Simulation summary

[HSE06 with spin–orbit coupling] MoO3 in Pc, holes: Seebeck coefficient at 300 K and a carrier concentration of 1e+18 cm⁻³ = 650 μV K⁻¹, Seebeck coefficient at 300 K and a carrier concentration of 1e+19 cm⁻³ = 452 μV K⁻¹, Seebeck coefficient at 300 K and a carrier concentration of 1e+20 cm⁻³ = 254 μV K⁻¹, Seebeck coefficient at 300 K and a carrier concentration of 1e+21 cm⁻³ = 67 μV K⁻¹
[HSE06 with spin–orbit coupling] Sr₆ScGa(BO₃)₆ in R3̄, p-type carriers (remark: The holes are so heavy that they may hop rather than move in bands, which the calculation assumes): Seebeck coefficient at 300 K and a carrier concentration of 1e+18 cm⁻³ = 809 μV K⁻¹, Seebeck coefficient at 300 K and a carrier concentration of 1e+19 cm⁻³ = 610 μV K⁻¹, Seebeck coefficient at 300 K and a carrier concentration of 1e+20 cm⁻³ = 412 μV K⁻¹, Seebeck coefficient at 300 K and a carrier concentration of 1e+21 cm⁻³ = 218 μV K⁻¹